First-principles data

Q: What does r2SCAN+rVV10 give for Tl3Sm2TbS6 [No. 12]?
A: The cell volume per atom is 26.5 Å^3/atom.